Computed values

Task: estimate the PBEsol result for NaGe3P3 [Pmc21].
Answer: unit cell volume (Z = 2) 311.6 Å³ and volume per atom 22.26 Å³

Q: What does PBEsol give for In3Cu4Mn [P3m1]?
A: The unit cell volume is 131.9 Å³ and the number of formula units Z is 1.

Task: estimate the OFR2 result for CoPdRhZr [Pmmm].
Answer: unit cell volume (Z = 1) 58.57 Å³ and volume per atom 14.64 Å³

Q: What does HSE06 give for MgAl4C4 [R-3m]?
A: The unit cell volume (hexagonal axes) is 298.1 Å³ and the number of formula units Z is 3.

Q: What does PBEsol give for NbGeAs [P4/nmm]?
A: The unit cell volume is 99.83 Å³ and the number of formula units Z is 2.

Task: estimate the PBE result for Zr2N2O [I4/mmm].
Answer: unit cell volume (10 atoms) 179.6 Å³ and volume per atom 17.96 Å³

Q: What does SevenNet-l3i5 (machine-learned potential) give for PbCs2Cl6 [P-3m1] (remark: doubtful: it relaxed to a cell whose proportions differ from the given one's by over 8%)?
A: The unit cell volume is 342.3 Å³ and the number of formula units Z is 1.

Task: estimate the MACE-MPA-0 (machine-learned potential) result for Fe4ZrSi2 [P42/mnm].
Answer: unit cell volume 178.3 Å³ and number of formula units Z 2